Computed values

With r²SCAN shifted to the HSE06 gap, we obtain for CsSrRhF6 (Imma) an onset of direct absorption at 1 per μm of 3.93 eV, a theoretical onset above band gap of 0.59 eV, an onset of direct absorption at 10 per μm of 3.99 eV, a direct absorption at 589 nm of 0.00 per μm and an efficiency of an ideal solar cell 0.5 μm thick by direct absorption of 0.5 %.